First-principles data

When monoclinic Sr2RhHfO6 (space group C2/m, monoclinic) is calculated with r2SCAN meta-GGA, the magnetisation is 0.091 T and the spin polarisation at Fermi level is -100 %.
We ran r2SCAN meta-GGA on cubic Sc4CoAg (space group F-43m, cubic) and found that its magnetisation is 0.015 T and its spin polarisation at Fermi level is -3 %.
We ran r2SCAN+rVV10 on rhombohedral Bi6AtO12 (space group R-3, rhombohedral) and found that its magnetisation is 0.039 T.
When monoclinic C18H8Cl2CuI2N2O2 (space group P21/c, monoclinic) is calculated with r2SCAN+rVV10, the magnetisation is 0.026 T.
We ran r2SCAN+rVV10 on tetragonal SrEu2AsCl3 (space group P4/mmm, tetragonal) and found that its magnetisation is 0.77 T and its spin polarisation at Fermi level is 100 %.
When orthorhombic Y4BiAs2 (space group Cmcm, orthorhombic) is calculated with r2SCAN+rVV10, the magnetisation is 0.020 T and the spin polarisation at Fermi level is 5 %.
When V8O15 (space group P-1) is calculated with r2SCAN meta-GGA, the magnetisation is 0.51 T and the spin polarisation at Fermi level is 100 %.
When CuCr4S8 (space group F-43m) is calculated with r2SCAN meta-GGA, the magnetisation is 0.48 T and the spin polarisation at Fermi level is 58 %.
We ran r2SCAN meta-GGA on monoclinic Y2CuAl3 (space group Cm, monoclinic) and found that its magnetisation is 0.052 T and its spin polarisation at Fermi level is 35 %.
We ran r2SCAN+U on Rb3K3PuI8 (space group R-3m) and found that its magnetisation is 0.093 T.
When C15 PuCo2 is calculated with r2SCAN meta-GGA, the magnetisation is 0.77 T.
When Zr3Ru4Sb (space group R-3m) is calculated with r2SCAN meta-GGA, the magnetisation is 0.071 T and the spin polarisation at Fermi level is 85 %.